DFT results

2H-germanium carbide, (0001) plane strained biaxially by -2.25% | GFN1-xTB (tight binding) | volume: 12.0 Å³/atom
orthorhombic NiPt (space group Cmmm, no. 65) | r2SCAN meta-GGA | volume: 13.3 Å³/atom
VW (space group Amm2) | GGA-PBEsol | volume: 14.3 Å³/atom
LaNiSi (space group I41md) | r2SCAN meta-GGA | volume: 20.4 Å³/atom
rhombohedral LuBi(BO3)2 (space group R-3, no. 148) | r2SCAN meta-GGA | volume: 12.1 Å³/atom
rhombohedral Sr2RhPt3 (space group R-3m, no. 166) | r2SCAN meta-GGA | volume: 19.6 Å³/atom
tetragonal IrPd4In5 (space group P4/mmm, no. 123) | r2SCAN meta-GGA | volume: 17.3 Å³/atom
orthorhombic MgFeZn (space group Imma, no. 74) | r2SCAN meta-GGA | volume: 15.4 Å³/atom
orthorhombic K2AgCaCl5 (space group Cmc2_1, no. 36) | r²SCAN+rVV10 | volume: 26.3 Å³/atom
monoclinic Ba2CuSn2F14 (space group C2/c, no. 15) | r²SCAN+U | volume: 15.2 Å³/atom
tetragonal Fe4Ni15Ge (space group P4/mmm, no. 123) | r2SCAN meta-GGA | volume: 10.9 Å³/atom
Al2Ga2N3P (space group Cm) | HISS | volume: 12.7 Å³/atom